Within r2SCAN with HSE06 band edges, a lanthanum-for-calcium substitution in inverse perovskite Ca<sub>3</sub>SnO (in the growth environment that most promotes this defect) is found to have a formation energy (charge +1, Fermi level at VBM) of 0.03 eV and a formation energy (charge 0, Fermi level at VBM) of 0.40 eV.
trigonal ordered Ta<sub>0.5</sub>Nb<sub>0.5</sub>Co<sub>2</sub> in P-3m1 was studied in PBEsol, where its magnetic moment equals 0.19 Bohr magnetons per atom.
monoclinic Sr<sub>2</sub>PtP<sub>2</sub> in C2/m was studied in r²SCAN, where its interband part of Im ε(ω) at a photon energy of 3 eV equals 7.5 and its interband part of Im ε(ω) at a photon energy of 5 eV equals 5.9.
Within r²SCAN, Mg6Ga5Bi in Cmmm is found to have a reflectance at 450 nm of 68 %, a reflectance at 550 nm of 73 %, a reflectance at 633 nm of 76 % and a reflectance at 650 nm of 76 %.